DFT results

r²SCAN gives Ti₄InSnN₂ (space group P6̄m2) a nitrogen electric field gradient (Vzz) of 0.01 ×10²¹ V/m².
r2SCAN+rVV10 gives C₁₇H₁₆O (space group P2₁) an oxygen electric field gradient (Vzz) of 17.3 ×10²¹ V/m², an electric field gradient asymmetry η at the oxygen nucleus of 0.72, an O quadrupolar coupling constant CQ (absolute value) of 10.7 MHz and a highest ν_NQR(O) of 2.97 MHz.
r²SCAN gives Fr3AlGe2O7 (space group C2/c) an aluminum electric field gradient (Vzz) of 0.23 ×10²¹ V/m², an electric field gradient asymmetry η at the aluminum nucleus of 0.03, an Al quadrupolar coupling constant CQ (absolute value) of 0.824 MHz, a highest ν_NQR(Al) of 0.247 MHz, a germanium electric field gradient (Vzz) of -8.89 ×10²¹ V/m² and an electric field gradient asymmetry η at the germanium nucleus of 0.56.
r²SCAN gives ScNi5B2 (space group Immm) a scandium electric field gradient (Vzz) of -1.26 ×10²¹ V/m², an electric field gradient asymmetry η at the scandium nucleus of 0.30, a Sc quadrupolar coupling constant CQ (absolute value) of 6.69 MHz, a highest ν_NQR(Sc) of 1.42 MHz, a boron electric field gradient (Vzz) of 0.55 ×10²¹ V/m² and an electric field gradient asymmetry η at the boron nucleus of 0.46.
r²SCAN predicts that CrAu₈ (space group I4/mmm) has a chromium electric field gradient (Vzz) of -0.33 ×10²¹ V/m², an electric field gradient asymmetry η at the chromium nucleus of 0.00, a Cr quadrupolar coupling constant CQ (absolute value) of 1.19 MHz and a highest ν_NQR(Cr) of 0.593 MHz.
r²SCAN predicts that CdZnGe₂P₄ (space group I4̄) has a cadmium electric field gradient (Vzz) of 2.25 ×10²¹ V/m², an electric field gradient asymmetry η at the cadmium nucleus of 0.00, a zinc electric field gradient (Vzz) of 2.00 ×10²¹ V/m², an electric field gradient asymmetry η at the zinc nucleus of 0.00, a Zn quadrupolar coupling constant CQ (absolute value) of 5.91 MHz and a highest ν_NQR(Zn) of 1.77 MHz.
r²SCAN predicts that Ni₅Rh₂Pt₂ (space group C2/m) has a rhodium electric field gradient (Vzz) of -1.51 ×10²¹ V/m² and an electric field gradient asymmetry η at the rhodium nucleus of 0.44.
r2SCAN+rVV10 predicts that C₁₅H₁₇IO₃ (space group P1̄) has an iodine electric field gradient (Vzz) of -107 ×10²¹ V/m², an electric field gradient asymmetry η at the iodine nucleus of 0.49, an I quadrupolar coupling constant CQ (absolute value) of 1785 MHz and a highest ν_NQR(I) of 513 MHz.
r²SCAN predicts that LaPd₄P₂ (space group P4₂/mnm) has a lanthanum electric field gradient (Vzz) of -5.49 ×10²¹ V/m², an electric field gradient asymmetry η at the lanthanum nucleus of 0.87, a La quadrupolar coupling constant CQ (absolute value) of 27.3 MHz, a highest ν_NQR(La) of 5.39 MHz, a phosphorus electric field gradient (Vzz) of -5.29 ×10²¹ V/m² and an electric field gradient asymmetry η at the phosphorus nucleus of 0.54.
r2SCAN+rVV10 gives TlCoZrSe₃ (space group P2₁/m) a zirconium electric field gradient (Vzz) of -2.30 ×10²¹ V/m², an electric field gradient asymmetry η at the zirconium nucleus of 0.14, a Zr quadrupolar coupling constant CQ (absolute value) of 9.78 MHz and a highest ν_NQR(Zr) of 2.92 MHz.
r²SCAN predicts that Ni6Zn2Al (space group P-62m) has a zinc electric field gradient (Vzz) of 4.94 ×10²¹ V/m², an electric field gradient asymmetry η at the zinc nucleus of 0.00, a Zn quadrupolar coupling constant CQ (absolute value) of 14.6 MHz, a highest ν_NQR(Zn) of 4.37 MHz, an aluminum electric field gradient (Vzz) of 1.27 ×10²¹ V/m² and an electric field gradient asymmetry η at the aluminum nucleus of 0.00.
r²SCAN predicts that CaMgNi (space group P-62m) has a calcium electric field gradient (Vzz) of -0.81 ×10²¹ V/m², an electric field gradient asymmetry η at the calcium nucleus of 0.04, a Ca quadrupolar coupling constant CQ (absolute value) of 0.804 MHz, a highest ν_NQR(Ca) of 0.172 MHz, a magnesium electric field gradient (Vzz) of -0.63 ×10²¹ V/m² and an electric field gradient asymmetry η at the magnesium nucleus of 0.42.
r2SCAN+rVV10 predicts that Cs₂Ce₂SeS₃ (space group P3m1) has a selenium electric field gradient (Vzz) of 1.17 ×10²¹ V/m² and an electric field gradient asymmetry η at the selenium nucleus of 0.00.
r²SCAN gives Sr₃AgAl₄ (space group Pmmn) a silver electric field gradient (Vzz) of -12.0 ×10²¹ V/m² and an electric field gradient asymmetry η at the silver nucleus of 0.75.
r²SCAN predicts that Zr₆TiIn₅ (space group P2/m) has a titanium electric field gradient (Vzz) of 1.46 ×10²¹ V/m², an electric field gradient asymmetry η at the titanium nucleus of 0.89, a Ti quadrupolar coupling constant CQ (absolute value) of 8.75 MHz and a highest ν_NQR(Ti) of 1.72 MHz.
r²SCAN gives Sc₄GaTe₂Se (space group P2/m) a gallium electric field gradient (Vzz) of -1.20 ×10²¹ V/m², an electric field gradient asymmetry η at the gallium nucleus of 0.19, a Ga quadrupolar coupling constant CQ (absolute value) of 4.97 MHz, a highest ν_NQR(Ga) of 2.50 MHz, a selenium electric field gradient (Vzz) of -1.61 ×10²¹ V/m² and an electric field gradient asymmetry η at the selenium nucleus of 0.87.